* AlTa (Pm-3m): DFT-LDA unit-cell volume (Z = 1) 31.87 Å³
* CsF6Nb (R-3m): GGA-PBEsol unit cell volume (hexagonal axes) 470.5 Å³, number of formula units Z 3
* Al2Cl8LiRb (R-3): r2SCAN+rVV10 unit-cell volume (hexagonal axes) 896.0 Å³, number of formula units Z 3, volume per atom 24.89 Å³
* scheelite-type KO4Re: r2SCAN+rVV10 volume of the unit cell (Z = 4) 391.2 Å³, volume per atom 16.30 Å³